DFT results

| Formula | Symmetry | Theory | Result |
|---|---|---|---|
| NbTi3N4 | P4/mmm | MACE-MPA-0 (machine-learned potential) | cell volume 79.30 Å³; number of atoms in the cell 8; volume per atom 9.912 Å³ |
| Na2Te2AsPO10 | P1 | HSE06 hybrid DFT | cell volume (16 atoms) 230.0 Å³ |
| Sn2GeSi9 | P3m1 | HSE06 hybrid DFT | cell volume 269.4 Å³; number of atoms in the cell 12; volume per atom 22.45 Å³ |
| Al4MgSr | P6/mmm | SCAN | cell volume (6 atoms) 133.4 Å³; volume per atom 22.24 Å³ |